Simulation summary

Crystal  Space group  System  Functional  Result
WV8Nb3  P3m1, trigonal  -  DFT (r2SCAN)  V–V nearest-neighbor distance 2.47 Å; first-neighbor distance r(Nb–V) 2.86 Å; first-neighbor distance r(V–W) 2.86 Å
AmNaKF6  P-1, triclinic  -  DFT (r2SCAN)  principal EFG component Vzz at the K site -1.05 ×10²¹ V/m²; quadrupole asymmetry parameter for potassium 0.58; K quadrupolar coupling magnitude 1.53 MHz; frequency of the uppermost K NQR line 0.806 MHz; principal EFG component Vzz at the Na site 1.68 ×10²¹ V/m²; quadrupole asymmetry parameter for sodium 0.35
Al3MoSc4  I4/mmm, tetragonal  -  DFT (r2SCAN)  first-neighbor distance r(Sc–Al) 2.88 Å; first-neighbor distance r(Sc–Mo) 2.88 Å
ordered HgGe0.5Si0.5As2  I-4, tetragonal  Sb_Ge, in the growth that favours it most  r²SCAN+rVV10 with HSE06 band edges  ΔHf (EF = E_VBM + Eg/2) 0.40 eV
LaYO2BrI  Imm2  -  SevenNet-l3i5+D3(BJ) (machine-learned potential)  formation energy from the elements -3.0 eV per atom
Ni3OF5  Pmn21, orthorhombic  -  r²SCAN+U  convex hull distance ΔE_hull 67 meV/atom; crystal density 4.80 g/cm3
K2NiZr2F12·6H2O  P21/c, monoclinic  -  r²SCAN+U  bulk modulus 29 GPa
Bi2SrNa4  R-3m, rhombohedral  -  QSGW  lowest direct quasiparticle bandgap at the QSGW level 1.15 eV
WIrRbO6  Imma, orthorhombic  -  hybrid DFT (HSE06)  highest Ir on-site moment magnitude within atom-centered spheres 0.81 μB
AgGeF6  P-1  -  hybrid DFT (HSE06)  highest Ag on-site moment magnitude within atom-centered spheres 0.67 μB
Mg4GeSi  P4/mmm, tetragonal  -  DFT (r2SCAN)  frequency of the strongest IR mode 248 1/cm; intensity of the strongest IR band 1364 km/mol; total infrared intensity 3380 km/mol; highest polar LO phonon frequency 333 1/cm
AgGaTe2(101) covered by ZnSnSb2(101), coincidence cell 2  -  -  r²SCAN+rVV10  interface separation work (W_sep) 0.71 J/m²; shortest interfacial contact distance 2.55 Å